Simulation summary

When Sr₂LaAlGe₂O₉ in C2/c is calculated with AMSET (on r²SCAN's bands), the μe in the photodiode is 27.7 cm² V⁻¹ s⁻¹ and the photodiode hole mobility μh is 0.5 cm² V⁻¹ s⁻¹.